BaLa2VN4 [Cmcm]
functional: DFT (r2SCAN)
magnetisation μ0M: 0.034 T
Fermi-level spin polarization: 38 %

(116) chalcopyrite BeGeAs2 surface
functional: r2SCAN+rVV10
surface formation energy: 1.15 J/m²